First-principles data

- ZnAl2O4 spinel, missing O atom: r²SCAN with HSE06 band edges (remark: further charges may be stable) transition level above valence band (+2/+1) 2.90 eV, transition level below conduction band (+2/+1) 3.09 eV, transition level above valence band (+1/0) 3.16 eV, transition level below conduction band (+1/0) 2.82 eV
- sinoite (Si2ON2), Ti interstitial: DD-RSH-CAM transition level above valence band (+3/+2) 1.30 eV, transition level below conduction band (+3/+2) 6.83 eV, transition level above valence band (+2/+1) 4.99 eV, transition level below conduction band (+2/+1) 3.15 eV, transition level above valence band (+1/0) 6.23 eV, transition level below conduction band (+1/0) 1.90 eV
- stannite Ag2ZnSnS4, N substitutional on S: DD-RSH-CAM transition level above valence band (0/-1) 1.01 eV, transition level below conduction band (0/-1) 0.76 eV
- zinc blende InSb (F-43m), Sn substitutional on Sb: r²SCAN+rVV10 with HSE06 band edges transition level above valence band (0/-1) 0.07 eV, transition level below conduction band (0/-1) 0.29 eV
- wurtzite-derived Mg2SbN3 (Cmc21), Sb interstitial: r²SCAN with HSE06 band edges (remark: further charges may be stable) transition level above valence band (+3/+1) 1.99 eV, transition level below conduction band (+3/+1) 0.71 eV
- hexagonal perovskite BaNiO3, F substitutional on O: r²SCAN with HSE06 band edges (remark: further charges may be stable) transition level above valence band (+1/0) 1.79 eV, transition level below conduction band (+1/0) 1.46 eV
- Y2Si2O7 (P21/m), N substitutional on O, site multiplicity 2, Wyckoff letter e, coordinates 0.99 0.25 0.34: HSE06 transition level above valence band (+1/0) 1.09 eV, transition level below conduction band (+1/0) 5.98 eV, transition level above valence band (0/-1) 1.95 eV, transition level below conduction band (0/-1) 5.12 eV
- Li8Nb2O9 (P-1), F substitutional on O, 2i site at (0.02, 0.36, 0.86): r²SCAN with HSE06 band edges (remark: further charges may be stable) transition level above valence band (+1/0) 3.96 eV